Simulation summary

- Np$_2$FeN$_3$ (space group Immm, No. 71): r²SCAN PDOS(E$_F$) of iron 3d orbitals per eV per atom of Fe 0.83, PDOS(E$_F$) of neptunium 6d orbitals per eV per atom of Np 0.15, PDOS(E$_F$) of neptunium 5f orbitals per eV per atom of Np 1.04, PDOS(E$_F$) of nitrogen 2p orbitals per eV per atom of N 0.10
- Zn3Se2S (space group Cc), interstitial S: r2SCAN with HSE06 band edges (remark: further charges may be stable) E(0/2-) - E$_{VBM}$ 2.67 eV, E$_{CBM}$ - E(0/2-) 0.00 eV
- rocksalt KI, n-type carriers: HSE06+SOC S (300 K, doping 1e+18 cm⁻³) -351 uV/K, S (300 K, doping 1e+19 cm⁻³) -166 uV/K, S (300 K, doping 1e+20 cm⁻³) -47 uV/K
- Au6LiAg (space group Cmmm), -0.75% uniaxial strain along [010]: MACE-MPA-0 (machine-learned potential) (remark: without LO-TO splitting) ω$_{max}$(Γ) 249 cm^-1
- RuGa2 (space group Fddd), (001) surface, ending in RuGa2 over RuGa2, from the bulk band edges: HSE surface electron affinity χ 3.43 eV
- ZrCaO$_3$ (space group R$\bar{3}$, No. 148): PBE0+SOC theoretical energy gap 7.29 eV
- SrNi3 (space group R-3m): r²SCAN elastic tensor component C$_{11}$ 198 GPa, elastic tensor component C$_{12}$ 70.0 GPa, elastic tensor component C$_{13}$ 15.2 GPa, elastic tensor component C$_{33}$ 129 GPa, elastic tensor component C$_{44}$ 13.7 GPa, elastic tensor component C$_{14}$ 6.2 GPa
- Ta$_3$AlTe$_6$ (space group Pnma, No. 62): r2SCAN+rVV10 formation enthalpy -0.45 eV/atom
- InKCl$_2$ (space group P4/mmm, No. 123): r2SCAN+rVV10 electric field gradient (EFG) V$_{zz}$ at potassium nuclei 0.00 ×10²¹ V/m², electric field gradient (EFG) V$_{zz}$ at indium nuclei -0.37 ×10²¹ V/m², EFG asymmetry parameter η at the In site 0.00, magnitude of e²qQ/h at the In site 6.88 MHz, highest NQR transition frequency for In 1.15 MHz
- WO$_3$ (space group P2$_1$/c, No. 14), (010) facet, terminated by W over O, from the bulk band edges: r²SCAN surface ionization energy 8.68 eV
- D022 InPd$_3$: r²SCAN theoretical energy gap 0.00 eV
- ZrTl$_2$O$_3$ (space group Pnma, No. 62): HSE theoretical E$_g$ (direct) 2.15 eV
- AlYCaO$_4$ (space group I4mm, No. 107), hole carriers: r2SCAN+SOC S (300 K, doping 1e+18 cm⁻³) 600 uV/K, S (300 K, doping 1e+19 cm⁻³) 401 uV/K, S (300 K, doping 1e+20 cm⁻³) 204 uV/K, S (300 K, doping 1e+21 cm⁻³) 53 uV/K
- BaCu2Al (space group R-3m): PBEsol+D3(BJ) density of states N(E) averaged over approximately E$_F$ ± 0.2 eV 0.536 states/eV per atom, ⟨v$_F$⟩ 5.426 10⁵ m/s
- Na$_4$AsO$_5$H (space group Pnma, No. 62): r²SCAN one-dimensional r.m.s. amplitude of vibration of sodium atoms at 298 K 0.132 Å, one-dimensional r.m.s. amplitude of vibration of hydrogen atoms at 298 K 0.190 Å, one-dimensional r.m.s. amplitude of vibration of arsenic atoms at 298 K 0.086 Å, one-dimensional r.m.s. amplitude of vibration of oxygen atoms at 298 K 0.120 Å
- InHf$_2$C MAX phase, dilute Si impurity: r²SCAN (remark: it replaces In) solution enthalpy at the solid solubility limit 1.17 eV, ΔV on adding the solute -6.0 Å³ per solute atom